Simulation summary

- PuRh3 in R-3m: PBEsol (remark: doubtful: a missing or small moment may come from starting with too little spin, or none) unit-cell volume (hexagonal axes, 12 atoms) 182.5 Å³